{"formula": "Al1 Pd3 Pt4", "sg": "No. 139", "xc": "BEEF-vdW", "volume of the unit cell (16 atoms) [Å³]": 248.0}
{"formula": "Mg1 O2 Sn1", "sg": "No. 99", "xc": "PBE+D3(BJ)", "remark": "doubtful", "volume of the unit cell (4 atoms) [Å³]": 68.37}
{"formula": "Ca1 Ge1 Pd2 Si1", "sg": "No. 107", "xc": "HISS", "volume of the unit cell (Z = 2) [Å³]": 179.7}
{"formula": "Nb1 Tc1 Ti1", "sg": "No. 62", "xc": "r²SCAN", "volume of the unit cell (Z = 4) [Å³]": 193.0}
{"formula": "Co6 Cr3 Ga1 In2", "sg": "No. 71", "xc": "SevenNet-0 (machine-learned potential)", "volume of the unit cell [Å³]": 306.8, "number of formula units Z": 2}
{"formula": "K2V3O8", "sg": "P4bm", "xc": "HSE06", "volume of the unit cell [Å³]": 426.7, "number of atoms in the cell": 26}
{"formula": "LaAgSeS", "sg": "P3m1", "xc": "HSE06", "volume of the unit cell (12 atoms) [Å³]": 329.6}
{"formula": "Hf1 N2 Se1 Zr1", "sg": "No. 12", "xc": "PET-OMat-S (machine-learned potential)", "volume of the unit cell (Z = 4) [Å³]": 305.9}
{"formula": "BaCo2Ga5", "sg": "Immm", "xc": "r2SCAN+rVV10", "volume of the unit cell [Å³]": 292.3, "number of formula units Z": 2, "volume per atom [Å³]": 18.27}
{"formula": "InGa2Al3As6", "sg": "P3m1", "xc": "WC", "volume of the unit cell (Z = 1) [Å³]": 285.3}
{"formula": "Ge1 O6 Ti2", "sg": "No. 5", "xc": "PBE", "volume of the unit cell [Å³]": 316.4, "number of atoms in the cell": 18, "volume per atom [Å³]": 17.58}
{"formula": "Al4 B1 Ga1 P6", "sg": "No. 156", "xc": "LAK", "volume of the unit cell [Å³]": 232.5, "number of atoms in the cell": 12}